Task: estimate the r²SCAN result for EuZn15Ge16As24P8 [P1] (remark: the magnetic order is undecided).
Answer: magnetic moment 6.97 μB per formula unit

Q: What does mBEEF give for L10 CoPt?
A: The magnetic moment is 2.38 μB per formula unit.

Task: estimate the PBE+U result for orthorhombic Ba4V6MoO16 [No. 42].
Answer: magnetic moment 0.00 μB per formula unit

Q: What does r²SCAN give for tetragonal ZnMn2N2 [No. 139]?
A: The magnetic moment is 0.00 μB per formula unit.

Q: What does r²SCAN give for trigonal Hg2Pd3VS6 [No. 164]?
A: The magnetic moment is 0.00 μB per formula unit.

Task: estimate the LDA result for RuCo2Ni [P4/mmm] (remark: another spin order may be lower).
Answer: magnetic moment 2.80 μB per formula unit

Task: estimate the r²SCAN result for orthorhombic Sc2TaMoC4 [No. 74].
Answer: magnetic moment 0.00 μB per formula unit

Q: What does r²SCAN give for orthorhombic La3OsO7 [No. 63]?
A: The magnetic moment is 0.00 μB per formula unit.

Q: What does vdW-DF give for perovskite YCrO3 (remark: not the ground state)?
A: The magnetic moment is 3.0 μB per formula unit.

Q: What does r²SCAN give for rhombohedral Ti7Ru6Os3Sb4 [No. 160]?
A: The magnetic moment is 0.00 μB per formula unit.

Q: What does HSE06+D3 give for orthorhombic CuSbS2 [No. 62]?
A: The magnetic moment is 0.00 μB per formula unit.

Task: estimate the r²SCAN result for tetragonal Zr2ZnSb3 [No. 115].
Answer: magnetic moment 0.00 μB per formula unit

Task: estimate the r2SCAN+rVV10 result for chalcopyrite LiGaTe2 [No. 122].
Answer: magnetic moment 0.00 μB per formula unit

Task: estimate the PBE result for CeScO3 [Pnma].
Answer: magnetic moment 0.00 μB per formula unit

Q: What does HSE06 give for tetragonal Bi4Cu2O4Te3 [No. 139]?
A: The magnetic moment is 0.00 μB per formula unit.

Q: What does r2SCAN+rVV10 give for triclinic Bi11In20MoSe48 [No. 1] (remark: the magnetic order is undecided)?
A: The magnetic moment is 3.00 μB per formula unit.

Task: estimate the r²SCAN result for Ba3Ru2P4 [P41212].
Answer: magnetic moment 0.00 μB per formula unit

Task: estimate the r2SCAN+rVV10 result for orthorhombic Hg3AsBr3 [No. 62].
Answer: magnetic moment 0.00 μB per formula unit

Task: estimate the r²SCAN result for monoclinic NaSc8HfW3C9F6 [No. 8].
Answer: magnetic moment 0.00 μB per formula unit

Task: estimate the r²SCAN result for tetragonal CsTc2As2 [No. 139] (remark: the magnetic order is undecided).
Answer: magnetic moment 1.16 μB per formula unit

Task: estimate the r²SCAN result for orthorhombic Ba6Y3Cu9O20 [No. 47].
Answer: magnetic moment 0.00 μB per formula unit

Q: What does r2SCAN+rVV10 give for orthorhombic K2PdP2 [No. 63]?
A: The magnetic moment is 0.00 μB per formula unit.

Q: What does SOGGA give for tetragonal RhPt5Ni4 [No. 123]?
A: The magnetic moment is 4.08 μB per formula unit.

Q: What does r2SCAN+rVV10 give for orthorhombic BaAg4TeSe2 [No. 63]?
A: The magnetic moment is 0.00 μB per formula unit.